DFT results

[DFT (r2SCAN)] Ta3W2 (I4/mmm): modulus of rigidity = 65 GPa, Young's modulus (Y) = 178 GPa [observed: Ta0.6W0.4 (alloy, Im-3m): Young's modulus 290 GPa (polycrystal, powder metallurgy, read from smoothed curve)]
[DFT (r2SCAN)] tetragonal Ag2Pt5 (I4/mmm, #139): lowest q = 0 optical phonon frequency ν_opt (minus sign if imaginary) = 39.32 cm⁻¹
[r²SCAN+rVV10] triclinic In2TiS5 (P-1, #2), (100) facet: E_surf = 0.46 J/m²
[DFT (r2SCAN)] cubic MnCo (Pm-3m, #221): net magnetization = 2.05 T, spin polarization P at the Fermi energy = 85 %
[DFT (r2SCAN)] monoclinic PrHo3S6 (P2_1/m, #11) (remark: without LO-TO splitting): highest Γ-point phonon frequency = 345 cm⁻¹
[DFT (r2SCAN)] tetragonal CaY2Ru (P4/mmm, #123), (110) facet, d_slab = 7.2 Å: electronic density of states near the Fermi level (within about 0.2 eV) = 1.077 states/eV per atom
[DFT (r2SCAN)] orthorhombic ZrV2P (Cmcm, #63): net magnetization = 0.00 μ_B/atom
[DFT (r2SCAN)] LiLa(CN2)2 (P21/m), at 600 K: κph = 2.1 W/m·K, isotopically pure κph = 2.1 W/m·K, lattice contribution to the thermal conductivity with 100 nm grains = 1.9 W/m·K, lattice thermal diffusivity αL = 0.79 mm²/s, CV = 2.70 MJ/(m³ K), heat-capacity-weighted anharmonic linewidth-to-frequency ratio in percent = 7.3